r²SCAN gives intermetallic Sc3Ru2Cu [No. 65] a N_3d(EF) of Sc in states/(eV·Sc atom) of 0.38, a N_4d(EF) of Ru in states/(eV·Ru atom) of 0.24 and a N_3d(EF) of Cu in states/(eV·Cu atom) of 0.11. r²SCAN gives intermetallic Sc4PdGaAl2 [No. 166] a N_3d(EF) of Sc in states/(eV·Sc atom) of 0.68, a N_4d(EF) of Pd in states/(eV·Pd atom) of 0.40, a N_4s(EF) of Ga in states/(eV·Ga atom) of 0.029, a N_4p(EF) of Ga in states/(eV·Ga atom) of 0.23 and a N_3p(EF) of Al in states/(eV·Al atom) of 0.26. r²SCAN gives intermetallic La4Y5Sc2 [No. 12] a N_5d(EF) of La in states/(eV·La atom) of 1.10, a N_4f(EF) of La in states/(eV·La atom) of 0.14, a N_4d(EF) of Y in states/(eV·Y atom) of 1.26 and a N_3d(EF) of Sc in states/(eV·Sc atom) of 1.44. r²SCAN gives intermetallic Ba3Sn11 [No. 71] a N_5d(EF) of Ba in states/(eV·Ba atom) of 0.44, a N_5s(EF) of Sn in states/(eV·Sn atom) of 0.084 and a N_5p(EF) of Sn in states/(eV·Sn atom) of 0.39. r²SCAN predicts that intermetallic Zr3WFe8 [No. 160] has a N_4d(EF) of Zr in states/(eV·Zr atom) of 0.48, a N_5d(EF) of W in states/(eV·W atom) of 1.33 and a N_3d(EF) of Fe in states/(eV·Fe atom) of 0.44. r²SCAN gives intermetallic Ba3SrGa3 [No. 194] a N_5d(EF) of Ba in states/(eV·Ba atom) of 0.68, a N_4d(EF) of Sr in states/(eV·Sr atom) of 0.33, a N_4s(EF) of Ga in states/(eV·Ga atom) of 0.013 and a N_4p(EF) of Ga in states/(eV·Ga atom) of 0.41. r²SCAN predicts that intermetallic Sr2Ag5In4 [No. 69] has a N_4d(EF) of Sr in states/(eV·Sr atom) of 0.45, a N_4d(EF) of Ag in states/(eV·Ag atom) of 0.042, a N_5s(EF) of In in states/(eV·In atom) of 0.067 and a N_5p(EF) of In in states/(eV·In atom) of 0.50. r²SCAN predicts that vanadium chromium carbide (VCrC) [No. 18] has a N_3d(EF) of V in states/(eV·V atom) of 0.72, a N_3d(EF) of Cr in states/(eV·Cr atom) of 0.94 and a N_2p(EF) of C in states/(eV·C atom) of 0.053. r²SCAN gives HfZrAu2Ge4 [P4mm] a N_5d(EF) of Hf in states/(eV·Hf atom) of 0.64, a N_4d(EF) of Zr in states/(eV·Zr atom) of 0.72, a N_5d(EF) of Au in states/(eV·Au atom) of 0.13, a N_4s(EF) of Ge in states/(eV·Ge atom) of 0.025 and a N_4p(EF) of Ge in states/(eV·Ge atom) of 0.27. r²SCAN predicts that intermetallic Pt2Ag3Au2 [No. 12] has a N_5d(EF) of Pt in states/(eV·Pt atom) of 0.38, a N_4d(EF) of Ag in states/(eV·Ag atom) of 0.052 and a N_5d(EF) of Au in states/(eV·Au atom) of 0.083. r²SCAN predicts that V5Sb [Cmmm] has a N_3d(EF) of V in states/(eV·V atom) of 0.79, a N_5s(EF) of Sb in states/(eV·Sb atom) of 0.016 and a N_5p(EF) of Sb in states/(eV·Sb atom) of 0.064. r²SCAN gives AgIn2 [Fm-3m] a N_4d(EF) of Ag in states/(eV·Ag atom) of 0.050, a N_5s(EF) of In in states/(eV·In atom) of 0.095 and a N_5p(EF) of In in states/(eV·In atom) of 0.36.